First-principles data

| compound | space group | functional | result |
|---|---|---|---|
| C3Si | R3m | DFT (PBEsol) | volume of the unit cell (hexagonal axes) 96.68 Å³; number of atoms in the cell 12; volume per atom 8.056 Å³ |
| NiCoMnSe3 | P21/m | r²SCAN+rVV10 | cell volume 228.2 Å³; number of atoms in the cell 12; volume per atom 19.02 Å³ |
| Si6Sn3Ge2C | P3 | DFT (PBEsol) | cell volume V 256.8 Å³; number of atoms in the cell 12 |
| Mo2CaO4 | P-1 | HSE06 hybrid DFT | cell volume 167.9 Å³; number of formula units Z 2; volume per atom 11.99 Å³ |
| CaRh2Si2 | I4/mmm | r2SCAN meta-GGA | volume of the conventional unit cell 165.9 Å³; number of formula units Z 2; volume per atom 16.59 Å³ |
| BiPtY | F-43m | DFT (PBEsol) | unit cell volume (Z = 4) 294.1 Å³ |
| B3 BeSe | - | r2SCAN meta-GGA | cell volume 138.2 Å³; number of atoms in the cell 8 |
| CsBaAs | P4/nmm | PET-OMat-S+D3(BJ) (machine-learned potential) | unit cell volume 272.8 Å³; number of formula units Z 2 |
| cubic ZrCaF6 | - | r²SCAN+D3(BJ) | cell volume V (Z = 4) 617.6 Å³; volume per atom 19.30 Å³ |
| GeI3 | R-3 | rev-vdW-DF2 | unit-cell volume (hexagonal axes, 24 atoms) 1003 Å³ |
| Sn2K4Sb2BrCl | R3m | HSE06+D3 | unit cell volume (hexagonal axes, 30 atoms) 993.6 Å³; volume per atom 33.12 Å³ |
| CeIn(BO3)2 | R-3 | HSE06 hybrid DFT | conventional cell volume (hexagonal axes) 358.8 Å³; number of formula units Z 3; volume per atom 11.96 Å³ |
| MgCaBa2 | P4mm | r2SCAN meta-GGA | volume of the conventional unit cell (Z = 1) 194.9 Å³ |
| SnNb3O6 | P6322 | r2SCAN meta-GGA | unit cell volume 282.0 Å³; number of atoms in the cell 20 |
| Rh2PtNi5 | I4/mmm | DFT (PBEsol) | cell volume (16 atoms) 190.7 Å³ |
| A15 Cr3Pt | Pm-3n | PET-OMat-S (machine-learned potential) | unit cell volume (8 atoms) 107.8 Å³; volume per atom 13.48 Å³ |